First-principles data

## Hg2GeSiAs4 (I-42m)
PBEsol results
unit cell volume: 395.2 Å³
number of formula units Z: 2

## SnSe (P21/m, monoclinic)
HSE06 results
unit cell volume (4 atoms): 109.6 Å³

## Cs2KNi2F7 (I4/mmm)
PBE+U results
cell volume: 401.5 Å³
number of formula units Z: 2

## MgGeN2 (P3m1, trigonal)
PBE+D3 results
volume of the conventional unit cell: 48.85 Å³
number of formula units Z: 1

## Ca2InTaO6 (P4/mmm, tetragonal)
SevenNet-0 (machine-learned potential) results
conventional cell volume (10 atoms): 136.9 Å³
volume per atom: 13.69 Å³

## β-GaS (P63/mmc)
SCAN results
cell volume V: 178.6 Å³
number of formula units Z: 4
volume per atom: 22.33 Å³

## BSi2P (I-42d)
LDA results
volume of the unit cell (Z = 4): 240.5 Å³

## HfSe2 (P63mc, hexagonal)
r2SCAN+rVV10 results
cell volume: 153.4 Å³
number of atoms in the cell: 6

## CdTe
Stillinger-Weber (force field) results
cell volume: 275.4 Å³
number of atoms in the cell: 8

## In2GaAlN4 (Pm, monoclinic)
PET-OMAD-S (machine-learned potential) results
volume of the unit cell: 104.4 Å³
number of formula units Z: 1

## BN (Fm-3m, cubic)
PBEsol results
unit cell volume (Z = 4): 42.28 Å³

## IrCo3Al4 (P4/mmm, tetragonal)
WC results
unit cell volume: 95.54 Å³
number of atoms in the cell: 8

## RuSb (Pnma, orthorhombic)
PBEsol results
unit cell volume (8 atoms): 145.1 Å³
volume per atom: 18.14 Å³

## Mn4CoPt3 (Pmmm)
PBEsol results
conventional cell volume: 109.9 Å³
number of formula units Z: 1

## LuAl3O6 (R3, rhombohedral)
PBEsol results
volume of the conventional unit cell (hexagonal axes): 284.5 Å³
number of formula units Z: 3
volume per atom: 9.482 Å³

## Ge5C (Fmmm, orthorhombic)
PET-OMAD-S (machine-learned potential) results
volume of the conventional unit cell: 966.6 Å³
number of atoms in the cell: 48

## CdSnBr6 (P-3, trigonal)
r²SCAN results
unit-cell volume (Z = 3): 774.4 Å³

## SnPb2CGe2 (I-4m2, tetragonal)
PBEsol results
cell volume (12 atoms): 311.6 Å³

## RhIn2 (I4/mcm, tetragonal)
PBEsol results
volume of the conventional unit cell: 234.5 Å³
number of formula units Z: 4
volume per atom: 19.54 Å³

## TiNbAlC (P-6m2)
PBEsol results
unit cell volume: 111.3 Å³
number of atoms in the cell: 8

## In4S5Te (C2/m)
HSE06 results
unit cell volume: 491.9 Å³
number of formula units Z: 2
volume per atom: 24.59 Å³

## MgO2 (Fm-3m, cubic)
MACE-MPA-0 (machine-learned potential) results
unit cell volume (Z = 4): 134.5 Å³

## PbSnSe2 (P21/m, monoclinic)
rev-vdW-DF2 results
unit-cell volume: 221.9 Å³
number of formula units Z: 2

## double perovskite Ba2YbTaO6
PBEsol results
unit-cell volume: 584.8 Å³
number of formula units Z: 4

## Ga3P2As (F222, orthorhombic)
MACE-MPA-0 (machine-learned potential) results
unit-cell volume: 522.4 Å³
number of formula units Z: 4
volume per atom: 21.77 Å³

## CaNi4B (P6/mmm, hexagonal)
r²SCAN results
volume of the conventional unit cell: 146.2 Å³
number of atoms in the cell: 12
volume per atom: 12.18 Å³

## Li3H2 (R-3m)
vdW-DF-cx results
cell volume (hexagonal axes): 157.2 Å³
number of formula units Z: 3

## Sb2IrCoO6 (P4mm, tetragonal)
rev-vdW-DF2 results
unit-cell volume: 120.3 Å³
number of formula units Z: 1

## Nb18Ga11Sb (C2, monoclinic)
r²SCAN results
unit cell volume (Z = 2): 1019 Å³

## GeH4 (C2/c, monoclinic)
rev-vdW-DF2 results
remark: doubtful
unit cell volume: 263.1 Å³
number of atoms in the cell: 20

## InGaSeTe (P-3m1, trigonal)
PBE+D3(BJ) results
unit-cell volume: 236.4 Å³
number of formula units Z: 2

## SeO2 (Pmc21, orthorhombic)
r²SCAN results
cell volume: 198.1 Å³
number of formula units Z: 4
volume per atom: 16.51 Å³